Simulation summary

YMgCu4 in F-43m, dilute In solute by r2SCAN (remark: it replaces Mg) -> dissolution energy at saturation 0.05 eV, volume change ΔV 0.7 Å³ per solute atom
HfTe3 in P21/m, dilute Cu solute by r2SCAN+rVV10 (remark: it replaces Te) -> dissolution energy at saturation 0.70 eV, volume change ΔV 2.7 Å³ per solute atom
yttrium tetraboride (YB4) in P4/mbm, dilute Ba at the Y position by r2SCAN -> dissolution energy at saturation 2.04 eV, volume change ΔV 10.7 Å³ per solute atom
RuO2 in P42/mnm, dilute As solute by r2SCAN (remark: it replaces Ru) -> dissolution energy at saturation -0.11 eV, volume change ΔV -2.9 Å³ per solute atom
ZrNi2Zn20 in Fd-3m, dilute Sn solute by r2SCAN (remark: it replaces Zn) -> dissolution energy at saturation 0.17 eV, volume change ΔV 7.5 Å³ per solute atom
Zr4CuP in P4/mcc, dilute Fe solute by r2SCAN (remark: it replaces P) -> dissolution energy at saturation -0.40 eV, volume change ΔV 3.1 Å³ per solute atom, impurity magnetic moment 1.9 Bohr magnetons
Y5In2Bi2 in Cmce, dilute Si solute by r2SCAN+rVV10 (remark: it replaces In) -> dissolution energy at saturation 0.25 eV, volume change ΔV -10.8 Å³ per solute atom
PrPdZn in P-62m, dilute Mn solute by r2SCAN (remark: it replaces Zn; 4f moments left out) -> dissolution energy at saturation 0.16 eV, volume change ΔV 3.0 Å³ per solute atom, impurity magnetic moment 4.2 Bohr magnetons